Calculated properties

- α-AlF3, -1.5% equibiaxial strain in (0001): PBEsol frequency of the lowest Γ-point optical mode (negative values denote imaginary frequencies) 118.0 cm^-1, κ_l,avg (300 K) 18.34 W/(m K), lattice thermal conductivity perpendicular to the c axis at 300 K 16.11 W/(m K), κ_L,c(300 K) 22.80 W/(m K), mean κ_lat of the monoisotopic crystal at T = 300 K 18.34 W/(m K) [expt.: AlF3 (phase not stated): thermal conductivity 0.31 W/(m K) (cross-plane, 0.194-0.544 um film on sapphire)]
- Cu2AlPt (#119): MACE-MPA-0 (machine-learned potential) frequency of the lowest Γ-point optical mode (negative values denote imaginary frequencies) 95.28 cm^-1
- CdF2 (#136): PBEsol frequency of the lowest Γ-point optical mode (negative values denote imaginary frequencies) 30.95 cm^-1
- SrSi2 (#164): PBE frequency of the lowest Γ-point optical mode (negative values denote imaginary frequencies) 146.5 cm^-1